DFT results

formula	space group	method	volume [Å^3/atom]
NbPd12Au3	P4/mmm, No. 123	r2SCAN meta-GGA	15.5